Computed values

[PBEsol] MgGa2SeSTe2 (P1): aggregate shear-wave velocity VS = 1.923 km/s, Debye temperature derived from elastic moduli = 211.5 K
[PET-OMat-S (machine-learned potential)] KNiRhCl6 (P-31c): aggregate shear-wave velocity VS = 1.914 km/s, Debye temperature derived from elastic moduli = 213.7 K
[MACE-MPA-0 (machine-learned potential)] CaEuGeAs2 (Cm): aggregate shear-wave velocity VS = 2.009 km/s, Debye temperature derived from elastic moduli = 227.6 K
[r²SCAN] Rh2CoAl3 (P4/mmm): aggregate shear-wave velocity VS = 4.008 km/s, Debye temperature derived from elastic moduli = 569.1 K
[PBEsol] Ta4GaTeSe3S4 (R3m): aggregate shear-wave velocity VS = 2.180 km/s, Debye temperature derived from elastic moduli = 260.5 K
[PET-OMat-S (machine-learned potential)] RuPd2Pt6 (Immm): aggregate shear-wave velocity VS = 1.878 km/s, Debye temperature derived from elastic moduli = 253.8 K
[PBEsol] Fr3At2IBr3Cl3 (Cm): aggregate shear-wave velocity VS = 0.991 km/s, Debye temperature derived from elastic moduli = 97.61 K
[PET-OMat-S+D3(BJ) (machine-learned potential)] Li2InGaS3Se (P1): aggregate shear-wave velocity VS = 2.289 km/s, Debye temperature derived from elastic moduli = 273.9 K
[PBEsol] Mn4C2PSe (P-6m2): aggregate shear-wave velocity VS = 2.763 km/s, Debye temperature derived from elastic moduli = 423.0 K
[r²SCAN] Ta3Mo13 (Pm-3m) (remark: doubtful): aggregate shear-wave velocity VS = 3.193 km/s, Debye temperature derived from elastic moduli = 421.7 K
[vdW-DF2] AlB2N2P (I-4m2): aggregate shear-wave velocity VS = 6.270 km/s, Debye temperature derived from elastic moduli = 966.9 K
[SOGGA] Ag2HgSiS3Se (Cm): aggregate shear-wave velocity VS = 1.635 km/s, Debye temperature derived from elastic moduli = 195.4 K